[MACE-MPA-0 (machine-learned potential)] MgCd2Hg2Se5 (I-4m2): lowest zone-center optical phonon frequency (negative if imaginary) = 17.49 cm-1
[rVV10] NbV3S10 (Pm, monoclinic): highest zone-center phonon frequency of the computed cell = 544.1 cm-1, mixing enthalpy with respect to P21/m V2S5 and P21/m Nb2S5 = 9.230 meV per atom
[r²SCAN+U] Fe2CrO5 (C2/c): B0 = 204 GPa
[r²SCAN] SrPt2CuGa (I-4m2, tetragonal), (100) slab, 4.2 Å film: surface energy γ = 1.1 J/m²
[PBEsol] MoCuAl2 (P4/mmm, tetragonal): DOS within ~0.2 eV of EF = 0.635 states/eV per atom, mean Fermi velocity ⟨vF⟩ = 3.253 10⁵ m/s, spin polarisation of the electronic states near the Fermi level = 4.47 %, modulus of rigidity (Hill average) = 80.60 GPa, Hill Young's modulus EH = 207.4 GPa, stiffness matrix element C11 = 221.6 GPa
[r²SCAN+rVV10] Tl2Sc2UTe6 (C2/m, monoclinic): U-projected spin moment magnitude from a calculation with spin-orbit coupling = 2.03 μ_B
[r²SCAN+U] NaZr2VF11 (C2/m, monoclinic): linear pressure coefficient of Eg = -44.3 meV/GPa, computed hydrostatic deformation potential of the gap (dE_g/dlnV) = 3.23 eV, computed rate of change of the minimum vertical gap with the natural logarithm of volume = 3.18 eV, d(log moment)/d(log volume) = 0.05, bulk modulus of elasticity = 72.8 GPa
[r²SCAN] ordered SrCu3Ga0.5Al0.5 (R-3m, rhombohedral): aluminum 3p occupation number per atom = 3.1, Al 3p-band center vs. EF (occupied states) = -2.51 eV